{"formula": "Fe2Al3Te2", "sg": "P2/m", "case": "double counting: fixed, bands: r2scan, kelvin: 600, wavelength: 5000", "xc": "r2SCAN+DMFT at 600 K with no U on the anions and a fixed double counting", "PM-phase bandgap E_g in the DMFT calculation of optical spectra [eV]": 0.0, "5000 nm optical reflectivity within DMFT [%]": 69, "α_DMFT(λ = 5000 nm) [per μm]": 16.4, "ratio of DMFT to DFT optical spectral weight up to 0.5 eV [%]": 62, "solar absorptance α_s of a planar surface (DMFT) [%]": 67, "light transmittance τ_v (metal film, thickness 10 nm, DMFT) [%]": 53}